[r²SCAN] K2SBr6 in #225: volume of the conventional unit cell (36 atoms) = 1103 Å³, volume per atom = 30.63 Å³
[r²SCAN+U] Cs3TiF6 in Immm: volume of the conventional unit cell (20 atoms) = 436.0 Å³
[r²SCAN] AgBiO2 in C2/c: volume of the conventional unit cell (Z = 4) = 291.5 Å³
[MS-B86bl] CsGdS2 in P63/mmc: volume of the conventional unit cell = 245.1 Å³, number of formula units Z = 2
[HSE06+D3] KInTe2 in #140: volume of the conventional unit cell (Z = 4) = 507.5 Å³
[PBEsol] TaRuSe4 in #14: volume of the conventional unit cell (Z = 2) = 232.6 Å³, volume per atom = 19.38 Å³
[r²SCAN] RuCu3Al6 in P3m1: volume of the conventional unit cell (Z = 1) = 148.4 Å³, volume per atom = 14.84 Å³
[r²SCAN] BaAuF6 in #2: volume of the conventional unit cell (Z = 1) = 117.4 Å³
[r²SCAN+rVV10] Zn2PI in I-42d: volume of the conventional unit cell (16 atoms) = 403.7 Å³
[PBE] C49 TiSi2 in Cmcm: volume of the conventional unit cell (Z = 4) = 172.1 Å³, volume per atom = 14.34 Å³
[r²SCAN] CaPtGa3 in Cmcm: volume of the conventional unit cell = 380.8 Å³, number of formula units Z = 4
[r²SCAN] Hg5ZnSe5Te in #143: volume of the conventional unit cell (Z = 1) = 351.8 Å³
[PET-OMat-S (machine-learned potential)] LiFeO2 in R-3m: volume of the conventional unit cell (hexagonal axes, 12 atoms) = 104.0 Å³, volume per atom = 8.666 Å³
[SevenNet-l3i5 (machine-learned potential)] CaZn7O8 in #156: volume of the conventional unit cell = 208.1 Å³, number of atoms in the cell = 16, volume per atom = 13.00 Å³
[PBEsol] HfZr2TiO8 in Cmm2: volume of the conventional unit cell = 288.5 Å³, number of formula units Z = 2
[r²SCAN] NaFeF4 (sodium tetrafluoroferrate) in #14: volume of the conventional unit cell (12 atoms) = 153.2 Å³
[r²SCAN] Y3VCo8 in R3m (remark: doubtful): volume of the conventional unit cell (hexagonal axes, 36 atoms) = 530.6 Å³
[PBEsol] spinel CdIn2O4 in Fd-3m: volume of the conventional unit cell (Z = 8) = 781.0 Å³
[r²SCAN+rVV10] Bi2Ti2O7 (bismuth pyrotitanate) in #46: volume of the conventional unit cell (44 atoms) = 565.4 Å³
[r²SCAN+SOC] TaNb in #123: volume of the conventional unit cell = 36.06 Å³, number of formula units Z = 1
[r²SCAN] Zr4Sn2CN in #164: volume of the conventional unit cell = 141.4 Å³, number of atoms in the cell = 8
[GFN1-xTB (tight binding)] NbW2MoS8 in #156: volume of the conventional unit cell = 204.0 Å³, number of atoms in the cell = 12
[PBE] PbGe3Se4 in Cm: volume of the conventional unit cell (Z = 2) = 409.1 Å³
[MACE-MPA-0 (machine-learned potential)] pyrite-type palladium diselenide: volume of the conventional unit cell (Z = 4) = 245.0 Å³, volume per atom = 20.42 Å³